{"formula": "monoclinic UCs3Cl6", "sg": "P21/c", "xc": "r2SCAN+U", "theoretical least direct gap [eV]": 2.48, "theoretical band gap with spin-orbit coupling [eV]": 2.22}